Computed values

At the PET-OMAD-S (machine-learned potential) level, Hg₄Cd₂Se₃S₃ [P1, triclinic] shows a unit-cell volume (12 atoms) of 321.3 Å³ and a volume per atom of 26.78 Å³.

According to DFT-PBEsol, Ga3AlN2P2 [Cm] has a unit-cell volume of 243.0 Å³ and a number of atoms in the cell of 16.

According to PBE0, CoIBr [I2₁2₁2₁, orthorhombic] has a unit-cell volume (12 atoms) of 445.3 Å³.

According to DFT-r2SCAN, ZnEuSbH [P4/nmm, tetragonal] has a unit-cell volume of 159.2 Å³ and a number of atoms in the cell of 8.

At the HISS level, B₄As₃P [Cm, monoclinic] shows a unit-cell volume (Z = 2) of 206.3 Å³.

At the DFT-HSE06 level, CsRbLi2Te2 [P4mm] shows a unit-cell volume of 205.2 Å³ and a number of formula units Z of 1.

At the rMS-RPBEl level, NbHfPb₂O₆ [Fm3̄m, cubic] shows a unit-cell volume of 555.8 Å³, a number of atoms in the cell of 40 and a volume per atom of 13.89 Å³.

According to DFT-r2SCAN, IrScBa₂O₆ [Fm3̄m, cubic] has a unit-cell volume of 540.4 Å³ and a number of atoms in the cell of 40.

At the DFT-r2SCAN level, AuPtAgO₂ [P3m1, trigonal] shows a unit-cell volume (5 atoms) of 74.45 Å³.

According to MACE-MPA-0 (machine-learned potential), Pt₃FeNb₂ [R3̄m, rhombohedral] (remark: not the ground state) has a unit-cell volume (hexagonal axes) of 288.0 Å³ and a number of formula units Z of 3.

According to DFT-r2SCAN, AlPt₂Mn [Cmmm, orthorhombic] (remark: not the ground state) has a unit-cell volume of 116.8 Å³, a number of atoms in the cell of 8 and a volume per atom of 14.60 Å³.

According to DFT-r2SCAN, VFeF₆ [R3̄, rhombohedral] has a unit-cell volume (hexagonal axes, Z = 3) of 301.4 Å³ and a volume per atom of 12.56 Å³.

At the PET-OMat-S (machine-learned potential) level, Mo₆Ta₄TiZr [C2/m, monoclinic] shows a unit-cell volume of 406.8 Å³ and a number of formula units Z of 2.

According to DFT-PBEsol, CuCoRu₂ [Pmmm, orthorhombic] (remark: doubtful) has a unit-cell volume (4 atoms) of 48.26 Å³.

At the DFT-r2SCAN level, ZrTiNb [P-6m2] shows a unit-cell volume of 57.82 Å³, a number of atoms in the cell of 3 and a volume per atom of 19.27 Å³.

At the DFT-r2SCAN level, ThSrN₂ [R3̄m, rhombohedral] shows a unit-cell volume (hexagonal axes) of 219.5 Å³ and a number of formula units Z of 3.